Computed values

Calculations on AuNpN in P4/nmm with DFT-r2SCAN yield an avg. Im ε<sub>inter</sub> for λ from 800 to 2500 nm of 20. Calculations on lanthanum nickel arsenide (LaNi<sub>4</sub>As<sub>2</sub>) in R-3m with DFT-r2SCAN yield an avg. Im ε<sub>inter</sub> for λ from 800 to 2500 nm of 32. With DFT-r2SCAN, we obtain for magnesium nickel germanide (Mg<sub>2</sub>NiGe<sub>2</sub>) in C2/m an avg. Im ε<sub>inter</sub> for λ from 800 to 2500 nm of 21. With DFT-r2SCAN, we obtain for the Sc-Pd-Ag compound ScPd<sub>2</sub>Ag in P4/mmm an avg. Im ε<sub>inter</sub> for λ from 800 to 2500 nm of 27. Calculations on the Ti-Ni-Zn compound Ti<sub>2</sub>Ni<sub>3</sub>Zn<sub>2</sub> in R-3m with DFT-r2SCAN yield an avg. Im ε<sub>inter</sub> for λ from 800 to 2500 nm of 38. Calculations on InGe<sub>2</sub>SbTe<sub>5</sub> in P3m1 with r²SCAN+rVV10 yield an avg. Im ε<sub>inter</sub> for λ from 800 to 2500 nm of 28. Calculations on the Hf-Au compound HfAu in P4/nmm with DFT-r2SCAN yield an avg. Im ε<sub>inter</sub> for λ from 800 to 2500 nm of 14. Calculations on Sc<sub>2</sub>Ru<sub>5</sub>GeB<sub>2</sub> in P4/mbm with DFT-r2SCAN yield an avg. Im ε<sub>inter</sub> for λ from 800 to 2500 nm of 35. With DFT-r2SCAN, we obtain for the Mo-Pd-Sn compound MoPd<sub>6</sub>Sn in P4/mmm an avg. Im ε<sub>inter</sub> for λ from 800 to 2500 nm of 46. With DFT-r2SCAN, we obtain for the Ta-Ru-Cu compound TaRuCu<sub>2</sub> in I4/mmm an avg. Im ε<sub>inter</sub> for λ from 800 to 2500 nm of 25. With DFT-r2SCAN, we obtain for Y3Ag4Si4 in Immm an avg. Im ε<sub>inter</sub> for λ from 800 to 2500 nm of 30. Calculations on the Y-Ir-Sn compound Y<sub>3</sub>Ir<sub>2</sub>Sn<sub>4</sub> in C2/m with DFT-r2SCAN yield an avg. Im ε<sub>inter</sub> for λ from 800 to 2500 nm of 27. Calculations on the Ti-Rh-Sn compound Ti<sub>2</sub>Rh<sub>2</sub>Sn in P4/mbm with DFT-r2SCAN yield an avg. Im ε<sub>inter</sub> for λ from 800 to 2500 nm of 50. With DFT-r2SCAN, we obtain for tantalum niobium germanide (TaNbGe) in Fmmm an avg. Im ε<sub>inter</sub> for λ from 800 to 2500 nm of 35. Calculations on the Hf-W-Mn compound HfWMn<sub>2</sub> in P4/mmm with DFT-r2SCAN yield an avg. Im ε<sub>inter</sub> for λ from 800 to 2500 nm of 16. Calculations on the Nb-Pd-Pt compound NbPd<sub>2</sub>Pt in I4/mmm with DFT-r2SCAN yield an avg. Im ε<sub>inter</sub> for λ from 800 to 2500 nm of 20.